Sc₃NiGa₃Ge₂ (P6̄2m) was studied in HSE06, where its cell volume V equals 151.3 Å³ and its number of atoms in the cell equals 9.
Within PBE, Ga₂AlAs₂Sb (I4̄m2) is found to have a cell volume V (12 atoms) of 308.7 Å³.